TlSO2F [P2_1/m, #11]
functional: SevenNet-0 (machine-learned potential)
conventional cell volume: 204.8 Å³
number of atoms in the cell: 10

Ta2HfC3 (tantalum hafnium carbide) [Immm, #71]
functional: SG4
conventional cell volume (12 atoms): 135.6 Å³

AgSbS3 [R-3, #148]
functional: r2SCAN+rVV10
conventional cell volume (hexagonal axes): 655.8 Å³
number of formula units Z: 6

YAu4In [Cmmm]
functional: r2SCAN
conventional cell volume: 250.6 Å³
number of formula units Z: 2

PbSnHf2O6 (lead tin hafnium oxide) [P4/mmm, #123]
functional: PBEsol
conventional cell volume: 139.1 Å³
number of atoms in the cell: 10

Cu24As7S32At [Cm, #8]
functional: r2SCANh
conventional cell volume: 2353 Å³
number of atoms in the cell: 128

RuCrLaSrO6 [P2_1, #4]
functional: r2SCAN
conventional cell volume: 239.4 Å³
number of atoms in the cell: 20

CdSnO2 (cadmium tin oxide) [P4mm, #99]
functional: vdW-DF-C09
conventional cell volume (4 atoms): 66.64 Å³
volume per atom: 16.66 Å³

NbNiSi (niobium nickel silicide) [Pnma, #62]
functional: BEEF-vdW
conventional cell volume (Z = 4): 164.0 Å³

Y3AuIn5 intermetallic [P-62m, #189]
functional: MACE-MPA-0 (machine-learned potential)
conventional cell volume (9 atoms): 225.5 Å³
volume per atom: 25.06 Å³

Cs2Li3GaO4 [Ibam]
functional: r2SCAN
conventional cell volume: 594.4 Å³
number of atoms in the cell: 40

GeBi2Sb2Te7 [P-3m1, #164]
functional: rev-vdW-DF2
conventional cell volume (12 atoms): 388.8 Å³

TiHf2SiC4 [P3m1, #156]
functional: vdW-DF-cx
conventional cell volume (8 atoms): 110.5 Å³

LaLi2GeN2 [P2_1/m, #11]
functional: r2SCAN+rVV10
conventional cell volume (Z = 2): 172.9 Å³

BaIr2Si2 [I4/mmm]
functional: r2SCAN
conventional cell volume (10 atoms): 205.2 Å³
volume per atom: 20.52 Å³

Zn3MgGe2O8 [R-3m, #166]
functional: r2SCAN
conventional cell volume (hexagonal axes): 430.4 Å³
number of formula units Z: 3
volume per atom: 10.25 Å³

ZrAg intermetallic [Pm-3m, #221]
functional: PET-MAD-S 1.6 (machine-learned potential)
conventional cell volume: 40.74 Å³
number of atoms in the cell: 2
volume per atom: 20.37 Å³

Tl2NdTbS4 [P2/m]
functional: r2SCAN+rVV10
conventional cell volume (Z = 1): 214.2 Å³

Li2BaS2 (lithium barium sulfide) [I4/mmm, #139]
functional: rSCAN
conventional cell volume: 201.9 Å³
number of formula units Z: 2

wurtzite MgS [P63mc]
functional: PET-MAD-S 1.6+D3(BJ) (machine-learned potential)
conventional cell volume (4 atoms): 89.41 Å³

Ti2NbMn3 [P4/mmm]
functional: r2SCAN
conventional cell volume: 80.58 Å³
number of atoms in the cell: 6

BaB2C5 [C2, #5]
functional: r2SCAN+rVV10
conventional cell volume (Z = 4): 417.3 Å³

FePO4 (ferric phosphate) [P2_1/c, #14]
functional: r2SCAN+U
conventional cell volume (Z = 4): 436.3 Å³

TaW5Nb2 intermetallic [I4/mmm, #139]
functional: AM05
conventional cell volume (16 atoms): 260.7 Å³
volume per atom: 16.29 Å³